Computed values

Ga₅As₃Se₃ (space group No. 25) by HSE06 -> lattice thermal conductivity along the most conductive direction at room temperature from the Boltzmann transport equation with HSE06 14.39 W/m·K
InGa3As4 (space group I-42m) by HSE06 -> lattice thermal conductivity along the most conductive direction at room temperature from the Boltzmann transport equation with HSE06 23.49 W/m·K